Calculated properties

According to r2SCAN, InF3 (R-3c) has an average electron effective mass of 0.51 m0.

At the r2SCAN level, BeZnSe2 (Pmn21, #31) shows an average electron effective mass of 0.37 m0.

According to BEEF-vdW, SnCa3Se4 (Pm-3m, #221) has an average electron effective mass of 0.10 m0.

At the r2SCAN level, Ba2CdO6H6 (P21/c, #14) shows an average electron effective mass of 0.42 m0.

At the LMBJ level, Cd2SrO3 (Immm, #71) shows an average electron effective mass of 0.34 m0.

According to r2SCAN, tricalcium diborate (P-1, #2) has an average electron effective mass of 0.70 m0.

At the r2SCAN+U level, lithium ferrophosphate (Cmcm, #63) shows an average electron effective mass of 48.00 m0.

According to optPBE-vdW, TlCs2H3F6 (C2/m, #12) (remark: doubtful) has an average electron effective mass of 3.01 m0.

At the r2SCAN+rVV10 level, ZrAg2BaBr8 (P-1, #2) shows an average electron effective mass of 2.20 m0.

According to SCAN+rVV10, NiPtO4 (C2/m, #12) has an average electron effective mass of 1.01 m0.

At the r2SCAN+U+rVV10 level, MnGe2I6 (P-31m) shows an average electron effective mass of 0.48 m0.

According to HISS, COTe (R3m, #160) (at 1 GPa) has an average electron effective mass of 0.86 m0.